DFT results

r2SCAN and r2SCAN+rVV10 predicts that rock salt thallium chloride has an electronic permittivity of 4.20, an ionic permittivity of 12.0, a refractive index of 2.05, a birefringence of 0.000, a reflectance below the gap of 0.118 and an electronic polarisability of 7.93 Å³ per formula unit. When TlCl (CsCl type, Pm-3m) is measured, the electronic permittivity is 5.1 (infrared reflectivity oscillator fit). When TlCl (Pm-3m) is measured, the refractive index is 2.247 (at 589 nm, 298 K).
r2SCAN meta-GGA gives AlGa<sub>3</sub>N<sub>4</sub> (P-43m) an electronic permittivity of 5.12, an ionic permittivity of 4.24, a refractive index of 2.26, a birefringence of 0.000, a reflectance below the gap of 0.150 and an electronic polarisability of 12.3 Å³ per formula unit.
HSE06 hybrid DFT gives AuSbF<sub>6</sub> (Fm-3m) an electronic permittivity of 2.13, a refractive index of 1.46, a birefringence of 0.000, a reflectance below the gap of 0.035 and an electronic polarisability of 10.9 Å³ per formula unit.
HSE06 hybrid DFT predicts that LaNiO<sub>4</sub> (P-1) has an electronic permittivity of 4.86, a refractive index of 2.20, a birefringence of 0.453, a reflectance below the gap of 0.141 and an electronic polarisability of 10.4 Å³ per formula unit.
HSE06 hybrid DFT predicts that hexagonal lithium iodide has an electronic permittivity of 3.06, a refractive index of 1.75, a birefringence of 0.009, a reflectance below the gap of 0.074 and an electronic polarisability of 6.24 Å³ per formula unit. Experiment gives LiI (Fm-3m) an electronic permittivity of 3.8 and a refractive index of 1.96 (at 470 nm, Eu-activated).
r2SCAN and r2SCAN+rVV10 gives GaAlSe3 (Cc) an electronic permittivity of 6.29, an ionic permittivity of 3.10, a refractive index of 2.51, a birefringence of 0.057, a reflectance below the gap of 0.185 and an electronic polarisability of 18.8 Å³ per formula unit.
HSE06 hybrid DFT gives NbCu<sub>3</sub>Te<sub>3</sub>S (R3m) an electronic permittivity of 7.79, a refractive index of 2.79, a birefringence of 0.175, a reflectance below the gap of 0.223 and an electronic polarisability of 32.3 Å³ per formula unit.
HSE06 hybrid DFT gives MoGd<sub>3</sub>O<sub>7</sub> (P2<sub>1</sub>2<sub>1</sub>2<sub>1</sub>) an electronic permittivity of 4.53, a refractive index of 2.13, a birefringence of 0.047, a reflectance below the gap of 0.130 and an electronic polarisability of 19.1 Å³ per formula unit.
HSE06 hybrid DFT predicts that RhInLa<sub>2</sub>O<sub>6</sub> (P2<sub>1</sub>/c) has an electronic permittivity of 4.96, a refractive index of 2.23, a birefringence of 0.030, a reflectance below the gap of 0.144 and an electronic polarisability of 18.0 Å³ per formula unit.
r2SCAN meta-GGA gives Cu<sub>2</sub>AgPS<sub>4</sub> (Pmn2<sub>1</sub>) an electronic permittivity of 7.81, a lowest optical vibration at Γ of 38 cm⁻¹, a highest vibration at Γ, with the longitudinal shift of 518 cm⁻¹ and a mean frequency of the polar vibrations of 129 cm⁻¹.
r2SCAN meta-GGA gives TiMg<sub>6</sub>O<sub>8</sub> (Fm-3m) an electronic permittivity of 3.31, an ionic permittivity of 8.63, a refractive index of 1.82, a birefringence of 0.000, a reflectance below the gap of 0.084 and an electronic polarisability of 15.5 Å³ per formula unit.
HSE06 hybrid DFT gives sodium trihydrogen selenite (P2<sub>1</sub>/c) an electronic permittivity of 2.71, a refractive index of 1.65, a birefringence of 0.052, a reflectance below the gap of 0.059 and an electronic polarisability of 12.4 Å³ per formula unit.
r2SCAN meta-GGA predicts that SnMg<sub>2</sub>GeN<sub>4</sub> (Pmn2<sub>1</sub>) has an electronic permittivity of 5.12, an ionic permittivity of 4.05, a refractive index of 2.26, a birefringence of 0.154, a reflectance below the gap of 0.150 and an electronic polarisability of 14.1 Å³ per formula unit.
HSE06 hybrid DFT gives Ga<sub>2</sub>Ge<sub>2</sub>O<sub>7</sub> (P2<sub>1</sub>/c) an electronic permittivity of 3.20, a refractive index of 1.79, a birefringence of 0.010, a reflectance below the gap of 0.080 and an electronic polarisability of 13.3 Å³ per formula unit.
PBEsol+U predicts that In2IrO6 (P42/mnm) has an electronic permittivity of 12.3, an ionic permittivity of 16.3, a refractive index of 3.50, a birefringence of 0.036, a reflectance below the gap of 0.309 and an electronic polarisability of 20.8 Å³ per formula unit.
HSE06 hybrid DFT predicts that NiBa<sub>2</sub>TeO<sub>6</sub> (R-3m) has an electronic permittivity of 3.84, a refractive index of 1.96, a birefringence of 0.047, a reflectance below the gap of 0.105 and an electronic polarisability of 16.2 Å³ per formula unit.
HSE06 hybrid DFT predicts that Ba2VS3F2 (Pnma) has an electronic permittivity of 4.25, a refractive index of 2.06, a birefringence of 0.139, a reflectance below the gap of 0.120 and an electronic polarisability of 22.9 Å³ per formula unit.
HSE06 hybrid DFT predicts that BaB<sub>2</sub>C<sub>2</sub> (I4/mcm) has an electronic permittivity of 11.1, a refractive index of 3.32, a birefringence of 1.017, a reflectance below the gap of 0.289 and an electronic polarisability of 12.2 Å³ per formula unit.
HSE06 hybrid DFT gives SrVO(PO4) (C2/c) an electronic permittivity of 3.73, a refractive index of 1.93, a birefringence of 0.487, a reflectance below the gap of 0.101 and an electronic polarisability of 11.1 Å³ per formula unit.
HSE06 hybrid DFT gives hexagonal yttrium indium oxide (P6<sub>3</sub>cm) an electronic permittivity of 3.79, a refractive index of 1.95, a birefringence of 0.030, a reflectance below the gap of 0.103 and an electronic polarisability of 8.06 Å³ per formula unit.
HSE06 hybrid DFT gives Ba4SbAsO (I4mm) an electronic permittivity of 7.41, a refractive index of 2.72, a birefringence of 0.049, a reflectance below the gap of 0.214 and an electronic polarisability of 39.3 Å³ per formula unit.
r2SCAN meta-GGA predicts that TiTl<sub>2</sub>Ge<sub>3</sub>O<sub>9</sub> (P6<sub>3</sub>/m) has an electronic permittivity of 4.24, an ionic permittivity of 24.1, a refractive index of 2.06, a birefringence of 0.028, a reflectance below the gap of 0.120 and an electronic polarisability of 27.2 Å³ per formula unit.
r2SCAN and r2SCAN+rVV10 gives BSeF (R3m) an electronic permittivity of 4.46, an ionic permittivity of 1.24, a refractive index of 2.11, a birefringence of 0.720, a reflectance below the gap of 0.128 and an electronic polarisability of 6.08 Å³ per formula unit.
HSE06 hybrid DFT gives orthorhombic perovskite strontium hafnate (Pnma) an electronic permittivity of 3.88, a refractive index of 1.97, a birefringence of 0.008, a reflectance below the gap of 0.106 and an electronic polarisability of 7.98 Å³ per formula unit.
HSE06 hybrid DFT gives CoRb<sub>2</sub>Se<sub>2</sub> (Ibam) an electronic permittivity of 4.03, a refractive index of 2.01, a birefringence of 0.245, a reflectance below the gap of 0.112 and an electronic polarisability of 18.6 Å³ per formula unit.
r2SCANh predicts that Ta2O5 (Pmmn) has an electronic permittivity of 4.43, a lowest optical vibration at Γ of 28 cm⁻¹ and a highest vibration at Γ, with the longitudinal shift of 1021 cm⁻¹. Experimentally, Ta2O5 (phase not stated) has an electronic permittivity of 4.84 (refractive index squared).
HSE06 hybrid DFT gives BaNaP (P-62m) an electronic permittivity of 7.10, a refractive index of 2.66, a birefringence of 0.012, a reflectance below the gap of 0.206 and an electronic polarisability of 13.5 Å³ per formula unit.
HSE06 hybrid DFT gives CoBaF<sub>4</sub> (Cc) an electronic permittivity of 2.36, a refractive index of 1.54, a birefringence of 0.036, a reflectance below the gap of 0.045 and an electronic polarisability of 6.68 Å³ per formula unit.
HSE06 hybrid DFT predicts that titanium(IV) sulfate (R3) has an electronic permittivity of 3.14, a refractive index of 1.77, a birefringence of 0.017, a reflectance below the gap of 0.078 and an electronic polarisability of 14.7 Å³ per formula unit.
HSE06 hybrid DFT predicts that bismuth sulfate (C2/c) has an electronic permittivity of 2.70, a refractive index of 1.64, a birefringence of 0.032, a reflectance below the gap of 0.059 and an electronic polarisability of 25.3 Å³ per formula unit.
HSE06 hybrid DFT predicts that CuGa2O(SeO3)3 (Pmna) has an electronic permittivity of 3.41, a refractive index of 1.85, a birefringence of 0.120, a reflectance below the gap of 0.088 and an electronic polarisability of 22.5 Å³ per formula unit.
r2SCAN+U and HSE06 predicts that NiSbF<sub>5</sub> (P-1) has an electronic permittivity of 2.59, an ionic permittivity of 8.62, a refractive index of 1.61, a birefringence of 0.142, a reflectance below the gap of 0.055 and an electronic polarisability of 8.10 Å³ per formula unit.